Simulation summary

crystal  space group  functional  remark  enthalpy of formation [eV atom⁻¹]
Fr2HCl  R-3m  PET-MAD-S 1.6 (machine-learned potential)  -  -1.10
Li3CuF6  R3, no. 146  HSE06  -  -2.48
Pu5Ir3  I4/mcm, no. 140  r2SCAN  -  -0.64
LaY4  I4/m  r²SCAN+D3(BJ)-ATM  -  0.05
CdHg5S2Te4  P3m1, no. 156  vdW-DF3-opt1  doubtful: it includes the strain energy of another functional's geometry  -0.13
LaFeN3  P-1  r2SCAN  -  -0.67
TlSr2MnO5  P4/mmm, no. 123  r²SCAN+U  -  -2.28
MnFeF6  R-3  BLYP  not the ground state; doubtful: it includes the strain energy of another functional's geometry  -2.39
YWMoO6  P312, no. 149  r2SCAN  -  -2.62
BaAu5  P6/mmm  LDA  doubtful: it includes the strain energy of another functional's geometry  -0.43
Au2CuGa  P4/mmm, no. 123  r2SCAN  -  -0.08
MgHgPb2As4  I-4, no. 82  PBEsol  -  0.03